Computed values

At the r²SCAN level, Cr2LiNaF6 [#7] shows an atomic volume of 12.3 Å3/atom.
According to r²SCAN, Cu2ErP2 [#164] has a formation energy of -0.84 eV/atom.
At the PBEsol level, MgCd2S3 [#156] shows a c33 of 94.35 GPa, a c44 of 15.39 GPa, a Hill-averaged Poisson ratio of 0.367, a longitudinal sound velocity v_l (polycrystalline) of 4.594 km/s, a polycrystalline shear wave velocity of 2.108 km/s and a Θ_D (elastic) of 245.1 K.
According to PBEsol+DMFT at 600 K, paramagnetic, ZnMnWBr7 [C2221] (double counting: following, kelvin: 600) has a charge gap of the paramagnetic DMFT solution of 0.0 eV, a largest screened local moment along one axis from paramagnetic DMFT of 4.9 Bohr magnetons and a max. local √⟨m_z²⟩ (DMFT) of 4.88 Bohr magnetons.
At the r2SCAN+U level, Hf2FeCaCs2F14 [#38] shows a mass density of 5.09 g cm⁻³ and a formation energy ΔE_cp relative to the most competing phases of 13 meV per atom.
At the r²SCAN level, SnZrHfSiO8 [#119] (SL with (m, n) = (1, 1)) shows a mass density of 6.283 g cm⁻³, a mean NN distance of 1.838 Å, a unit cell dimension a of 6.714 Å, a length of lattice vector c of 6.385 Å, an average distance between Hf and its 4 nearest neighbours of 2.189 Å and an average distance between Zr and its 4 nearest neighbours of 2.068 Å.
According to r2SCAN+rVV10, KMn4P3 [P4/mmm] has an atomic volume of 19.4 Å3/atom.
Measurements on MnO2 (pyrolusite, P42/mnm) find a bulk modulus of 260 GPa (isothermal). At the r²SCAN level, MnO2 [Pbcn] shows a compression modulus of 239 GPa.
According to r²SCAN, Ca2PtRhO6 [C2/m] has a formation energy of -1.86 eV/atom.
At the r²SCAN level, Bi2PbSe4 [#166] shows a net spin moment of 0.00 μB per atom.
At the PBEsol+DMFT at 600 K with a fixed double counting level, tellurohauchecornite (Ni9BiTeS8) shows a magnetic-ion share of the DMFT DOS at the gap edge where that share is smaller (0 if gapless or if a wide band sets the gap) of 0.0 %.
At the PBE level, GaPdLi2 [#216] shows an atomic volume of 14.2 Å3/atom.